ScB7P8 (P-6m2) | PBE+D3(BJ) | cell volume: 253.0 Å³ | number of formula units Z: 1
CsAlP2Se3S4 (C2) | r2SCAN+rVV10 | cell volume (Z = 2): 592.9 Å³
cobalt monoboride (CoB) (P6̄m2) | HSE | cell volume (Z = 1): 15.91 Å³ | volume per atom: 7.956 Å³
Ga2TeSe (R3m) | PBE+D3(BJ) | cell volume (hexagonal axes): 326.0 Å³ | number of formula units Z: 3 | volume per atom: 27.17 Å³
lithium calcium borate (LiCaBO₃) (P6₃/m) | r²SCAN | cell volume: 136.4 Å³ | number of atoms in the cell: 12
AuCu5Sn6 (P-3m1) | LDA | cell volume (12 atoms): 222.1 Å³
silicon(IV) chloride (SiCl₄) (I4̄2m) | LDA | cell volume: 246.1 Å³ | number of formula units Z: 2
In₃GaP₃Sb (Amm2) | r2SCAN+SOC | cell volume: 423.0 Å³ | number of formula units Z: 2 | volume per atom: 26.44 Å³
Hf₃Cu₂Ag (Cmm2) | GGA-PBEsol | cell volume (Z = 4): 412.7 Å³
Ti2TaNbC4 (Pmm2) | GGA-PBEsol | cell volume (8 atoms): 83.70 Å³
Ga₂AlB₂P₅ (Cm) | GGA-PBEsol | cell volume: 327.0 Å³ | number of formula units Z: 2
Na₃MgAs (P4/nmm) | r²SCAN | cell volume (20 atoms): 584.0 Å³
Ta2CSi (Pmc21) | PET-OMAD-S (machine-learned potential) (remark: doubtful: it relaxed to a cell whose proportions differ from the given one's by over 8%) | cell volume (8 atoms): 115.2 Å³
α-BaCu₂Se₂ | r²SCAN | cell volume: 433.4 Å³ | number of formula units Z: 4 | volume per atom: 21.67 Å³
Sr₂CdPBi (P2₁/m) | HISS | cell volume (10 atoms): 332.9 Å³ | volume per atom: 33.29 Å³
AgScS₂ (R3̄m) | r²SCAN | cell volume (hexagonal axes): 233.2 Å³ | number of atoms in the cell: 12
MgRhAgGa (F4̄3m) | GGA-PBEsol | cell volume: 240.5 Å³ | number of formula units Z: 4
Fe₂Cu₃Ge (P6₃/mmc) | OFR2 | cell volume (Z = 2): 146.2 Å³
KAcCl₄ (R3̄m) | GGA-PBEsol | cell volume (hexagonal axes, 18 atoms): 553.3 Å³ | volume per atom: 30.74 Å³
InAl₂GaPAs₃ (Pm) | r²SCAN | cell volume: 187.5 Å³ | number of formula units Z: 1 | volume per atom: 23.44 Å³
β-tellurium(IV) oxide | PBE+D3(BJ) | cell volume: 364.6 Å³ | number of formula units Z: 8 | volume per atom: 15.19 Å³
Mo₃Re (P4/mmm) | rSCAN | cell volume (Z = 1): 61.64 Å³ | volume per atom: 15.41 Å³
CdCl2-type anhydrous magnesium chloride | SevenNet-l3i5+D3(BJ) (machine-learned potential) | cell volume (hexagonal axes, 9 atoms): 197.8 Å³ | volume per atom: 21.97 Å³
carborundum (SiC) (Cm) | MEAM (force field) | cell volume: 247.0 Å³ | number of atoms in the cell: 24 | volume per atom: 10.29 Å³
Ni2B (I4/mcm) | rev-vdW-DF2 | cell volume: 104.3 Å³ | number of atoms in the cell: 12
NaRb₄NBr₂ (R3̄m) | r²SCAN | cell volume (hexagonal axes, Z = 3): 831.5 Å³
Sn₄GeSi₇ (Cm) | LDA | cell volume: 571.2 Å³ | number of formula units Z: 2 | volume per atom: 23.80 Å³
ordered Mg₀.₅Zn₀.₅Se (Cm) | HSE | cell volume: 395.9 Å³ | number of atoms in the cell: 16
CdZnTe₂ (P3m1) | PET-MAD-S 1.6 (machine-learned potential) | cell volume: 127.0 Å³ | number of formula units Z: 1 | volume per atom: 31.76 Å³
TaVTe₃ (C2/m) | r2SCAN+rVV10 | cell volume (20 atoms): 515.6 Å³
white tin (elemental tin) | GGA-PBEsol | cell volume (4 atoms): 107.5 Å³
AgCu₂Al₄ (Cmmm) | PET-OMat-S (machine-learned potential) | cell volume: 218.3 Å³ | number of atoms in the cell: 14